First-principles data

Compound	Symmetry	Functional	Magnetic moment per formula unit [μB]
PuAg$_{2}$SrF$_{8}$	Pmmm, no. 47	DFT (r2SCAN)	0.00
Li$_{5}$O$_{4}$H$_{3}$	Ama2, no. 40	DFT (r2SCAN)	0.00